DFT results

Formula; Symmetry; System; Theory; Remark; Result
Nb2IrPd; P4/mmm; Ir-193 Mossbauer data; r²SCAN; -; isomer shift against Ir metal (Ir) 1.21 mm/s
Na4GeO4; P-1; -; r²SCAN; -; "field gradient Vzz (Ge) -2.90 ×10²¹ V/m²; field gradient's asymmetry (Ge) 0.27; quadrupole coupling size (Ge) 13.7 MHz; highest NQR line (Ge) 2.27 MHz"
Sr6N2Po3; I4/mmm; -; r²SCAN+rVV10; -; "energy above hull 0.0 meV/atom; cohesive energy 3.91 eV/atom; density 5.62 g/cm³; formation energy with spin-orbit coupling -1.252 eV/atom"
1T-TiS2; -; Cr(Ti), at the chemical potential limit most favorable to the defect; r²SCAN+rVV10 with HSE06 band edges; further charges may be stable; formation energy with Fermi level at valence band top (charge -1) 0.41 eV